Computed values

r²SCAN predicts that tetragonal CuPt3Sb4Sr2 in P-4m2 has an electrons per atom (filled shells, Pt 5d) of 9.2, a band centre from the Fermi level (filled shells, Pt 5d) of -3.60 eV, an electrons per atom (filled shells, Cu 3d) of 9.8, a band centre from the Fermi level (filled shells, Cu 3d) of -2.96 eV, an electrons per atom (filled shells, Sb 5s) of 1.7 and a band centre from the Fermi level (filled shells, Sb 5s) of -9.81 eV.
r²SCAN gives tetragonal Au3Pd in I4/mmm an electrons per atom (filled shells, Pd 4d) of 9.5, a band centre from the Fermi level (filled shells, Pd 4d) of -2.10 eV, an electrons per atom (filled shells, Au 5d) of 9.8 and a band centre from the Fermi level (filled shells, Au 5d) of -4.11 eV.
r²SCAN predicts that rhombohedral B2Ca2MgO6 in R-3m has an electrons per atom (filled shells, B 2p) of 1.0, a band centre from the valence band top (filled shells, B 2p) of -4.84 eV, an electrons per atom (filled shells, O 2p) of 5.2 and a band centre from the valence band top (filled shells, O 2p) of -3.06 eV.
r2SCAN+rVV10 gives triclinic C26H8F2N4S4 in P-1 an electrons per atom (filled shells, S 3p) of 3.8, a band centre from the valence band top (filled shells, S 3p) of -3.80 eV, an electrons per atom (filled shells, F 2p) of 5.2 and a band centre from the valence band top (filled shells, F 2p) of -6.84 eV.
r2SCAN+U gives monoclinic BBiCrO5 in C2/c an electrons per atom (filled shells, B 2p) of 1.0, a band centre from the Fermi level (filled shells, B 2p) of -6.00 eV, an electrons per atom (filled shells, O 2p) of 4.9 and a band centre from the Fermi level (filled shells, O 2p) of -3.96 eV.
r2SCAN+rVV10 gives 1T-rhodium ditelluride in P-3m1 an electrons per atom (filled shells, Rh 4d) of 8.4, a band centre from the Fermi level (filled shells, Rh 4d) of -2.60 eV, an electrons per atom (filled shells, Te 5s) of 1.8, a band centre from the Fermi level (filled shells, Te 5s) of -11.49 eV, an electrons per atom (filled shells, Te 5p) of 4.0 and a band centre from the Fermi level (filled shells, Te 5p) of -3.25 eV.
r²SCAN predicts that tetragonal Ge3Pt4TiY2 in P-4m2 has an electrons per atom (filled shells, Ge 4s) of 1.4, a band centre from the Fermi level (filled shells, Ge 4s) of -9.58 eV, an electrons per atom (filled shells, Ge 4p) of 3.1 and a band centre from the Fermi level (filled shells, Ge 4p) of -3.94 eV.
r2SCAN+U gives tetragonal CrF3Rb perovskite an electrons per atom (filled shells, Rb 4p) of 6.0, a band centre from the valence band top (filled shells, Rb 4p) of -11.36 eV, an electrons per atom (filled shells, Cr 3d) of 4.3, a band centre from the valence band top (filled shells, Cr 3d) of -1.81 eV, an electrons per atom (filled shells, F 2p) of 5.7 and a band centre from the valence band top (filled shells, F 2p) of -5.94 eV.
r²SCAN gives orthorhombic IrMg2O8Rh in Cmmm an electrons per atom (filled shells, Rh 4d) of 6.6, a band centre from the Fermi level (filled shells, Rh 4d) of -3.89 eV, an electrons per atom (filled shells, Ir 5d) of 6.0, a band centre from the Fermi level (filled shells, Ir 5d) of -5.33 eV, an electrons per atom (filled shells, O 2p) of 4.9 and a band centre from the Fermi level (filled shells, O 2p) of -3.21 eV.
r2SCAN+rVV10 predicts that tetragonal La5Se8Tl in I-4 has an electrons per atom (filled shells, Se 4p) of 4.6 and a band centre from the valence band top (filled shells, Se 4p) of -2.29 eV.
r2SCAN+rVV10 predicts that cubic Cl15RuZr6 in Im-3m has an electrons per atom (filled shells, Zr 4d) of 2.6, an electrons per atom (filled shells, Ru 4d) of 7.2, a band centre from the Fermi level (filled shells, Ru 4d) of -2.72 eV, an electrons per atom (filled shells, Cl 3p) of 5.4 and a band centre from the Fermi level (filled shells, Cl 3p) of -4.47 eV.
r²SCAN gives orthorhombic Cu2SnY2 in Cmmm an electrons per atom (filled shells, Y 4d) of 2.2, a band centre from the Fermi level (filled shells, Y 4d) of -2.26 eV, an electrons per atom (filled shells, Cu 3d) of 9.7, a band centre from the Fermi level (filled shells, Cu 3d) of -3.39 eV, an electrons per atom (filled shells, Sn 5s) of 1.4 and a band centre from the Fermi level (filled shells, Sn 5s) of -7.62 eV.
r²SCAN gives Y2Pd4AlSn in P-3m1 an electrons per atom (filled shells, Sn 5s) of 1.3, a band centre from the Fermi level (filled shells, Sn 5s) of -8.00 eV, an electrons per atom (filled shells, Sn 5p) of 2.9 and a band centre from the Fermi level (filled shells, Sn 5p) of -3.09 eV.
r2SCAN+rVV10 gives Ba2Pt2Sb in C2/c an electrons per atom (filled shells, Ba 5p) of 6.0, a band centre from the Fermi level (filled shells, Ba 5p) of -13.63 eV, an electrons per atom (filled shells, Pt 5d) of 9.3, a band centre from the Fermi level (filled shells, Pt 5d) of -2.90 eV, an electrons per atom (filled shells, Sb 5s) of 1.8 and a band centre from the Fermi level (filled shells, Sb 5s) of -9.52 eV.
r2SCAN+rVV10 gives AuSnGeAs in R3m an electrons per atom (filled shells, Ge 4s) of 1.5, a band centre from the Fermi level (filled shells, Ge 4s) of -9.27 eV, an electrons per atom (filled shells, Ge 4p) of 2.5, a band centre from the Fermi level (filled shells, Ge 4p) of -4.39 eV, an electrons per atom (filled shells, As 4s) of 1.6 and a band centre from the Fermi level (filled shells, As 4s) of -11.97 eV.
r²SCAN gives orthorhombic GaIn2MgSn2 in Ibam an electrons per atom (filled shells, Ga 4p) of 1.9, a band centre from the Fermi level (filled shells, Ga 4p) of -4.26 eV, an electrons per atom (filled shells, Sn 5s) of 1.4, a band centre from the Fermi level (filled shells, Sn 5s) of -7.16 eV, an electrons per atom (filled shells, Sn 5p) of 2.9 and a band centre from the Fermi level (filled shells, Sn 5p) of -2.97 eV.